Computed values

AlLiRb2F6 (space group No. 166)
functional: DFT-r2SCAN
cell volume V (hexagonal axes): 808.8 Å³
number of formula units Z: 6

Pb2SSe (space group No. 141)
functional: r²SCAN+rVV10
unit cell volume: 441.6 Å³
number of formula units Z: 4

PdMnTe4 (space group No. 12)
functional: DFT-PBEsol
volume of the unit cell: 288.1 Å³
number of formula units Z: 2

SnZnF6 (space group No. 148)
functional: DFT-r2SCAN
conventional cell volume (hexagonal axes): 318.5 Å³
number of formula units Z: 3

Sn2NaTlI6 (space group No. 123)
functional: PET-MAD-S 1.6 (machine-learned potential)
unit cell volume (10 atoms): 467.8 Å³
volume per atom: 46.78 Å³

GeAs2Te4 (space group No. 166)
functional: DFT (LDA)
volume of the conventional unit cell (hexagonal axes, Z = 3): 552.5 Å³
volume per atom: 26.31 Å³

Al4PtSr (space group No. 63)
functional: DFT-r2SCAN
unit cell volume: 475.7 Å³
number of atoms in the cell: 24
volume per atom: 19.82 Å³

W2ZnCdO8 (space group No. 3)
functional: DFT (LDA)
unit cell volume: 137.1 Å³
number of formula units Z: 1

SnLa2I2 (space group No. 164)
functional: r²SCAN+D3(BJ)
cell volume (Z = 1): 202.7 Å³

Al2Cu3Ag3 (space group No. 166)
functional: EAM (force field)
volume of the conventional unit cell (hexagonal axes): 368.1 Å³
number of formula units Z: 3

chalcopyrite BeGeAs2
functional: DFT-r2SCAN
cell volume V: 317.3 Å³
number of atoms in the cell: 16

Al6NiCoTa4 (space group No. 10)
functional: EAM (force field)
remark: doubtful: it relaxed to a cell whose proportions differ from the given one's by over 8%
unit cell volume: 191.7 Å³
number of atoms in the cell: 12

Cu2RhTi (space group No. 129)
functional: DFT (LDA)
unit-cell volume (8 atoms): 101.6 Å³

Ti3Te5Se (space group No. 146)
functional: vdW-DF-cx
unit cell volume (hexagonal axes): 675.9 Å³
number of formula units Z: 3

Ag4NiSc5 (space group No. 123)
functional: DFT-PBEsol
cell volume (10 atoms): 185.2 Å³

NiIrSi (space group No. 131)
functional: DFT-r2SCAN
conventional cell volume: 81.22 Å³
number of atoms in the cell: 6